Simulation summary

orthorhombic BaZnSnS4 (Fdd2), Al_Zn center, Wyckoff site 16b, x = 0.11, y = 0.12, z = 0.75, growth conditions minimizing the defect formation energy / r2SCAN+rVV10 with HSE06 band edges (remark: further charges may be stable) / E_f(q = +1, EF = E_VBM): -1.52 eV